DFT results

PaMo3O10 in P6mm / r2SCAN+U / volume of the conventional unit cell: 186.9 Å³ / number of atoms in the cell: 14 / volume per atom: 13.35 Å³
La$_8$RuIr$_{24}$Al$_{15}$ in No. 35 / r²SCAN / volume of the conventional unit cell: 1683 Å³ / number of atoms in the cell: 96
zinc-blende gallium phosphide / GGA-PBE / volume of the conventional unit cell: 167.1 Å³ / number of atoms in the cell: 8 / volume per atom: 20.88 Å³
TlSe-type In$_{0.5}$Ga$_{0.5}$Se / GGA-PBEsol / volume of the conventional unit cell: 392.6 Å³ / number of atoms in the cell: 16
ZrAuGa in P-6m2 / AM05 (remark: doubtful: it relaxed to a cell whose proportions differ from the given one's by over 8%) / volume of the conventional unit cell (6 atoms): 106.9 Å³
Ni$_2$Ga$_3$ in No. 164 / GGA-PBE / volume of the conventional unit cell: 70.87 Å³ / number of formula units Z: 1
titanium lead nitride (Ti2PbN) in R-3m, rhombohedral / r2SCAN+SOC / volume of the conventional unit cell (hexagonal axes, 12 atoms): 183.0 Å³
ZnSnTeO$_6$ in No. 149 / r²SCAN / volume of the conventional unit cell: 105.3 Å³ / number of formula units Z: 1
Li$_5$SbO$_5$ in No. 12 / r²SCAN / volume of the conventional unit cell (Z = 2): 212.5 Å³
γ-copper(I) bromide in No. 216 / r²SCAN / volume of the conventional unit cell (Z = 4): 180.9 Å³ / volume per atom: 22.61 Å³
VCoGe in No. 186 / r²SCAN / volume of the conventional unit cell (Z = 2): 77.78 Å³
Ba2Ru2N3F3 in Fmm2 / GGA-PBE / volume of the conventional unit cell: 782.4 Å³ / number of formula units Z: 4
Sc$_3$Be$_8$P$_8$ in No. 164 / r²SCAN / volume of the conventional unit cell (19 atoms): 281.0 Å³
SrCaCr$_2$O$_8$ in No. 12 / r²SCAN / volume of the conventional unit cell (24 atoms): 344.9 Å³
Rb$_2$LiMoF$_6$ in No. 225 / GGA-PBEsol / volume of the conventional unit cell: 573.8 Å³ / number of atoms in the cell: 40
Ta$_2$O$_5$ (tantalum pentoxide) in No. 55 / GGA-PBE / volume of the conventional unit cell (Z = 2): 246.6 Å³ / volume per atom: 17.61 Å³